DFT results

We ran r²SCAN on Ta3Ti4 [P21/m] and found that its calculated band gap is 0.0 eV.
When the (0001) surface of MgPdSm [P-62m] (Mg3Pd2-terminated, with Sm3Pd beneath) is calculated with r²SCAN, the work function is 3.5 eV.